First-principles data

With MS2, we obtain for potassium tetracyanomercurate (Fd3̄m) a bulk modulus K of 17 GPa.
Calculations on Pd₄AuCu (P4/mmm) with EAM (force field) yield a wavenumber of the lowest-lying optical phonon at the Brillouin zone centre (negative if imaginary) of 59.63 cm-1.
With r2SCAN, we obtain for cubic pyrochlore calcium pyroniobate a nearest-neighbour Nb–O distance of 1.97 Å and a nearest-neighbour Ca–O distance of 2.26 Å.
Calculations on a TaNb₂Bi(001) slab (P4/nmm) with r2SCAN+rVV10 yield a work function φ of 4.1 eV.
With HSE06, we obtain for BBO (P2₁/c) a calculated band gap of 6.7 eV. In experiments on BaB2O4 (β, R3c), the band gap is 6.2 eV (single crystal, 298 K, direct).
With r2SCAN+rVV10, we obtain for the Au(110)/1L MoSe₂ contact a work of adhesion W_adh for rigid separation of 0.819 J m⁻², an interlayer distance of 2.558 Å, a work function Φ of the contact of 5.013 eV and a vacuum level shift on adding the 2D layer of -0.636 eV.
Calculations on Ca₃Si₂N₂ (P2₁/m) with r2SCAN yield an unscreened Drude plasma frequency ħω_p of 2.52 eV, a smallest eigenvalue of the unscreened plasma frequency tensor of 0.61 eV, a first (lowest) plasmon energy of 1.44 eV, a spectral width of the transmission window above the plasmon of 0.00 eV, a fraction of incident sunlight absorbed by an opaque specimen of 69 % and a visible light transmission (VLT) through a 10 nm film of 57 %.
Calculations on YAu₃Si₂ (C2/m) with r2SCAN yield an electric field gradient (EFG) Vzz at yttrium nuclei of 2.16 ×10²¹ V/m² and a (Vxx − Vyy)/Vzz at the Y site of 0.98.
Calculations on Sc4Ag3Ga (R-3m) with r2SCAN yield a number of electrons in occupied 4p states per Ga atom of 3.0 and an occupied Ga 4p band center relative to the Fermi level of -2.17 eV.
With r2SCAN, we obtain for Ca₂Rh₅SiB₂ (P4/mbm) an average Bader charge of Ca of 1.29 e, an average Bader charge of Rh of -0.54 e, an average Bader charge of Si of 0.36 e and an average Bader charge of B of -0.13 e.
Calculations on RbNiAsO₄ (R3̄) with r2SCAN+U yield a total magnetic moment per atom of 0.0 μ_B/atom.
With r2SCAN+rVV10, we obtain for Nb₃SBr₇ (P3m1) (600 K) a median velocity of phonons carrying heat along the best-conducting direction of 2.0 km/s and a τ_median of heat carriers along the axis of largest κ of 8.8 ps.
Calculations on Hf6Ga2Al (P-62m) with r2SCAN yield an electric field gradient (EFG) Vzz at gallium nuclei of 6.52 ×10²¹ V/m², a (Vxx − Vyy)/Vzz at the Ga site of 0.00, a Ga quadrupolar coupling magnitude of 27.0 MHz, a highest Ga NQR frequency of 13.5 MHz, an electric field gradient (EFG) Vzz at aluminum nuclei of 0.35 ×10²¹ V/m² and a (Vxx − Vyy)/Vzz at the Al site of 0.00.
With r2SCAN+U, we obtain for Li₃FeAl₂O₆ (P4₃2₁2) a rigidity modulus of 45 GPa and an E of 117 GPa.
Calculations on amorphous Zr62Cu38 with r2SCAN (remark: a learned potential made the glass) yield a ρ of 7.131 g/cc and a formation energy per atom (E_form) of -0.018 eV per atom.
Calculations on La₂Tc₂Cl (P6₃/mmc) with r2SCAN+rVV10 yield an ωp of 2.00 eV, a Fermi velocity vF (rms) of 3.07 ×10⁵ m/s, a resistivity–mean free path product (ρλ) of 39.4 ×10⁻¹⁶ Ω m², a lowest Drude plasma frequency of 0.50 eV, a highest plasma frequency ωp in any direction of 2.42 eV and a resistivity × MFP along the best axis of 27.2 ×10⁻¹⁶ Ω m².
With HSE06, we obtain for C₂₂H₁₆N₂O (P1) a calculated smallest direct band-gap energy Eg,dir of 3.48 eV and a calculated Eg (with SOC) of 3.48 eV.
With r2SCAN, we obtain for Tm(SO₄)(OH) (P2₁/c) a mean Tm on-site force constant of 238 N/m, a mean H on-site force constant of 282 N/m, a mean S on-site force constant of 1261 N/m and a mean O on-site force constant of 383 N/m.
Calculations on SrMg₄In₄ (P4₂/nmc) with r2SCAN yield a ΔHf of -0.2 eV per atom.
With r2SCAN+U+rVV10, we obtain for MnFe2Cl8 (C2/m) a volume per atom of 26 A^3/atom.
With r2SCAN, we obtain for Y6Mg23Te (Fm-3m) an average Bader charge of Y of 1.30 e, an average Bader charge of Mg of -0.26 e and an average Bader charge of Te of -1.80 e.
Calculations on neodymium antimonide (Fm3̄m) with HSE06 yield a thermoelectric power of the undoped crystal at 300 K with density-of-states scattering of 0 μV/K, a thermoelectric power of the undoped crystal at 600 K with density-of-states scattering of -1 μV/K and a thermoelectric power of the undoped crystal at 900 K with density-of-states scattering of -2 μV/K.
With r2SCAN, we obtain for SrRhCd₂ (Cmcm) a volume per atom of 24 A^3/atom.
Calculations on the Si_{Zr}-Fᵢ complex in monoclinic zirconium dioxide with r2SCAN (remark: Si_Zr–F_i can rearrange into a lower defect; the host may rearrange around Si_Zr–F_i(+2); F_i(+1) can rearrange into a lower defect; F_i can rearrange into a lower defect) yield a pair binding energy for Si_{Zr} (q = +1) + Fᵢ (q = +1) ⇌ (Si_{Zr}–Fᵢ) (q = +2) (positive = bound) of 0.11 eV.